Formula, Symmetry, System, Method, Remark, Result
zincblende beryllium selenide, -, "+2.4% [110] uniaxial strain, lateral dimensions fixed", GFN1-xTB (tight binding), -, "energy relative to the unstrained cell 5.630 meV/atom; uniaxial stress, positive in tension 4.297 GPa"
NaCl-type strontia, -, "(001) plane strained biaxially by -3%, remaining dimensions unchanged", PET-OMat-S (machine-learned potential), -, "energy relative to the unstrained cell 22.96 meV/atom; mean in-plane stress, positive in tension -7.625 GPa"
layered lithium niobite, -, "(0001) plane strained biaxially by +1.5%, remaining dimensions unchanged", LDA, -, "energy relative to the unstrained cell 7.210 meV/atom; mean in-plane stress, positive in tension 8.464 GPa"
rhombohedral cadmium(II) chloride (CdCl2), No. 166, uniaxial strain ε = +2.4% along [11-20], r²SCAN+D3(BJ), -, "energy relative to the unstrained cell 1.903 meV/atom; uniaxial stress, positive in tension 1.063 GPa"
antifluorite dipotassium telluride, -, uniaxial strain ε = -1% along [001], r²SCAN, -, "energy relative to the unstrained cell 0.284 meV/atom; uniaxial stress, positive in tension -0.184 GPa"
tetragonal potassium tetrabromopalladate (K2PdBr4), No. 123, uniaxial strain ε = +2% along [001], SCAN, -, "energy relative to the unstrained cell 0.640 meV/atom; uniaxial stress, positive in tension 0.356 GPa"
hexagonal MgZnO2, No. 187, -2% biaxial strain parallel to (0001), rigid-ion Morse (force field), -, "energy relative to the unstrained cell 8.611 meV/atom; mean in-plane stress, positive in tension -6.620 GPa"
CuAu-ordered GaAlAs2, P-4m2, "+2% uniaxial strain along [001], other dimensions held", PET-OMat-S (machine-learned potential), -, "energy relative to the unstrained cell 2.832 meV/atom; uniaxial stress, positive in tension 1.943 GPa"
cubic sodium tetraselenoantimonate, No. 217, +0.5% biaxial strain parallel to (001), PBEsol, -, "energy relative to the unstrained cell -0.017 meV/atom; mean in-plane stress, positive in tension 0.196 GPa"
layered perovskite KLaTiO4, -, +0.8% biaxial strain parallel to (001), PBEsol, -, "energy relative to the unstrained cell 0.841 meV/atom; mean in-plane stress, positive in tension 1.338 GPa"
alpha-elemental tin, -, +3% biaxial strain parallel to (001), GFN1-xTB (tight binding), -, "energy relative to the unstrained cell 10.75 meV/atom; mean in-plane stress, positive in tension 1.666 GPa"
hexagonal close-packed elemental silver, -, uniaxial strain ε = +2% along [1-100], PBEsol, doubtful, energy relative to the unstrained cell 2.036 meV/atom
Fe3Pt2Co3, P-4m2, +1% biaxial strain in the (001) plane, PET-OMat-S (machine-learned potential), -, "energy relative to the unstrained cell 1.606 meV/atom; mean in-plane stress, positive in tension 1.981 GPa"
wurtzite zinc(II) oxide, -, -0.5% biaxial strain parallel to (0001), Tersoff (force field), -, "energy relative to the unstrained cell 0.408 meV/atom; mean in-plane stress, positive in tension -1.116 GPa"
KTaO3, Pm-3m, -2% biaxial strain in the (001) plane, PW91, -, "energy relative to the unstrained cell 16.73 meV/atom; mean in-plane stress, positive in tension -10.58 GPa"
trigonal ScAgSe2, No. 164, +0.75% biaxial strain parallel to (0001), PET-OMAD-S (machine-learned potential), -, "energy relative to the unstrained cell 0.749 meV/atom; mean in-plane stress, positive in tension 0.765 GPa"
tetragonal KLiSe, No. 129, +1.5% biaxial strain parallel to (110), PBEsol, -, "energy relative to the unstrained cell 1.436 meV/atom; mean in-plane stress, positive in tension 0.811 GPa"
cubic zinc(II) sulfide, -, -2% biaxial strain parallel to (001), PBE, -, "energy relative to the unstrained cell 5.046 meV/atom; mean in-plane stress, positive in tension -1.873 GPa"
AlSb, F-43m, -3% uniaxial strain along [110], MACE-MPA-0 (machine-learned potential), -, "energy relative to the unstrained cell 5.935 meV/atom; uniaxial stress, positive in tension -2.115 GPa"
trigonal carborundum (SiC), No. 156, uniaxial strain ε = +1% along [1-100], Tersoff (force field), -, "energy relative to the unstrained cell 1.428 meV/atom; uniaxial stress, positive in tension 4.322 GPa"
hexagonal Cr2CN, No. 187, +2.4% biaxial strain parallel to (10-10), PET-OMat-S (machine-learned potential), -, "energy relative to the unstrained cell 22.69 meV/atom; mean in-plane stress, positive in tension 17.87 GPa"
orthorhombic NiCu2Al, No. 65, -1.5% biaxial strain parallel to (010), EAM (force field), doubtful: it relaxed to a cell whose proportions differ from the given one's by over 8%, "energy relative to the unstrained cell 1.233 meV/atom; mean in-plane stress, positive in tension -1.122 GPa"
Zn2STe, P-4m2, +1.5% biaxial strain in the (001) plane, MACE-MPA-0 (machine-learned potential), -, "energy relative to the unstrained cell 2.202 meV/atom; mean in-plane stress, positive in tension 0.932 GPa"
cubic aluminium (Al), No. 225, -0.75% biaxial strain parallel to (001), EAM (force field), -, "energy relative to the unstrained cell 0.637 meV/atom; mean in-plane stress, positive in tension -0.823 GPa"
trigonal CaCd2P2, No. 164, "(0001) plane strained biaxially by +2.4%, remaining dimensions unchanged", PET-OMAD-S (machine-learned potential), -, "energy relative to the unstrained cell 11.98 meV/atom; mean in-plane stress, positive in tension 3.505 GPa"
zincblende cadmium(II) telluride, -, "+2.4% [110] uniaxial strain, lateral dimensions fixed", r²SCAN+D3(BJ), -, "energy relative to the unstrained cell 3.836 meV/atom; uniaxial stress, positive in tension 1.499 GPa"
zinc-blende AlAs, F-43m, +1.5% uniaxial strain along [110], GFN1-xTB (tight binding), -, "energy relative to the unstrained cell 1.086 meV/atom; uniaxial stress, positive in tension 1.071 GPa"
tetragonal GaBAs2, No. 115, -2% biaxial strain parallel to (001), PBEsol, -, "energy relative to the unstrained cell 8.619 meV/atom; mean in-plane stress, positive in tension -3.773 GPa"
CdAs2O6, P-31m, +1.5% uniaxial strain along [0001], LDA, -, "energy relative to the unstrained cell 1.154 meV/atom; uniaxial stress, positive in tension 2.262 GPa"
HfZrO4, P21, -1.6% biaxial strain in the (100) plane, PET-OMAD-S (machine-learned potential), -, "energy relative to the unstrained cell 6.720 meV/atom; mean in-plane stress, positive in tension -5.804 GPa"
tetragonal InAlSb2, No. 115, -0.75% biaxial strain parallel to (001), LDA, -, "energy relative to the unstrained cell 0.813 meV/atom; mean in-plane stress, positive in tension -0.567 GPa"
diopside (calcium magnesium disilicate), No. 15, +1% biaxial strain parallel to (001), rigid-ion Morse (force field), -, "energy relative to the unstrained cell 1.334 meV/atom; mean in-plane stress, positive in tension 1.824 GPa"